DFT results

Formula	Symmetry	Case	Theory	Remark	Result
AlAs	-	interstitial H diffusion, zinc-blende, singly positive	RPA+ on r²SCAN's orbitals	-	activation energy for 3D migration 0.59 eV
monoclinic HfO2	P21/c	interstitial N diffusion, monoclinic, triply positive	DFT-r2SCAN	-	(1 0 0) in-plane migration barrier 1.73 eV; 3D migration energy E_m (upper bound) 2.61 eV
tetragonal O2Ti	I41/amd	interstitial Co diffusion, anatase, triply positive, unpaired electrons: 2	DFT-r2SCAN	-	migration barrier for 3D diffusion 0.91 eV
GeO2	-	Ag migration by the interstitial mechanism, rutile, charge +2, unpaired electrons: 1	CCSD(T) embedded in RPA+	this method missed its lab check	migration barrier along [0 0 1] 0.33 eV
orthorhombic Si2Ti	Fddd	Va_Ti-mediated Ge_Ti diffusion, C54	DFT-r2SCAN	-	migration barrier along [1 0 -1] 3.21 eV; 3D migration energy E_m (upper bound) 3.85 eV
OSn	-	interstitial Cl diffusion, tetragonal, singly positive	RPA+ on HSE06's orbitals	this method missed its lab check	activation energy for migration in the (0 0 1) plane 1.22 eV
hexagonal S2W	P63/mmc	interstitial Mn diffusion, bulk 2H, net charge 0, unpaired electrons: 3	DFT-r2SCAN	In r2SCAN, at the highest saddle, 1.0 electrons are in levels that lie above the host's conduction edge or under 0.15 eV below it, so they may be the host's, and the defect may not hold this charge there	(0 0 1) in-plane migration barrier 0.45 eV
rhombohedral Ba4HfO6	R-3c	O vacancy migration, ion charge: -2, path: the easiest	r²SCAN on a learned potential's paths	-	migration energy 0.42 eV
cubic MgO	Fm-3m	interstitial S diffusion, rock-salt, doubly positive	DFT-HSE06	-	(1 1 1) in-plane migration barrier 0.62 eV
ZnSe	F-43m	Si migration by the vacancy mechanism, zinc-blende, on Zn's site, paired with a vacancy of Zn, charge 0	DFT-HSE06	-	migration barrier for 3D diffusion 2.24 eV; energy at the top of the highest solute-atom jump 2.24 eV
AlN	-	interstitial B diffusion, wurtzite, singly negative, unpaired electrons: 2	DFT-r2SCAN	If the spin changes on the way, to 0 unpaired electrons, the barrier in r2SCAN could be as low as 0.70 eV; In HSE06 the form with 0 unpaired electrons is 0.08 eV lower, and its own barrier is 0.64 eV; this method missed its lab check	activation energy for migration in the (0 0 1) plane 1.88 eV
SZn	-	interstitial Li diffusion, zinc-blende, singly positive	CCSD(T) embedded in RPA+	this method missed its lab check	activation energy for 3D migration 0.61 eV
pyrochlore Lu2Ti2O7	Fd-3m	Lu migration by the vacancy mechanism, charge: 3, path: the easiest	r²SCAN on a learned potential's paths	-	migration energy 1.97 eV
monoclinic P2Pd	C2/c	P vacancy migration, path: the easiest	r²SCAN on a learned potential's paths	-	migration energy 0.93 eV
Y2O3	Ia-3	S migration by the interstitial mechanism, bixbyite, charge +2	DFT-HSE06	-	migration barrier for 3D diffusion 1.28 eV
ZnO	-	Sc migration by the vacancy mechanism, wurtzite, on Zn's site, paired with a vacancy of Zn, charge -1	RPA+ on HSE06's orbitals	this method missed its lab check	activation energy for migration in the (0 0 1) plane 1.34 eV